{"compound": "Pt₁₃Cu₁₉", "space_group": "Fm3̄m, no. 225", "method": "DFT-r2SCAN", "enthalpy of formation [eV atom⁻¹]": -0.14}
{"compound": "MnFeRuO₆", "space_group": "P312, no. 149", "method": "r2SCAN+U", "enthalpy of formation [eV atom⁻¹]": -1.52}
{"compound": "Cu₃B₆O₁₂·H₂O", "space_group": "Fdd2, no. 43", "method": "r2SCAN+U", "enthalpy of formation [eV atom⁻¹]": -2.02}
{"compound": "ZnSi", "space_group": "Pnma", "method": "PET-OMat-S (machine-learned potential)", "enthalpy of formation [eV atom⁻¹]": 0.27}